Calculated properties

Formula, Space group, Method, Reflectance at 450 nm [%], Reflectance at 550 nm [%], Reflectance at 633 nm [%], Reflectance at 650 nm [%]
Ni7InSb2, I4/mmm, r2SCAN meta-GGA, 49, 61, 66, 67
Sr2CaRh2, Immm, r2SCAN meta-GGA, 44, 45, 44, 45
SrRhCu2, R-3m, r2SCAN meta-GGA, 54, 52, 51, 50
rock-salt VC, Fm-3m, r2SCAN meta-GGA, 55, 62, 50, 52
Y2Ru2Zn3, C2/m, r2SCAN meta-GGA, 54, 52, 54, 54
SrCaAu2In4, Amm2, r2SCAN meta-GGA, 62, 58, 56, 56
ScMnNiP2, I-4m2, r2SCAN meta-GGA, 45, 51, 57, 58
ThCu4Si3, P4/mmm, r2SCAN meta-GGA, 54, 49, 47, 46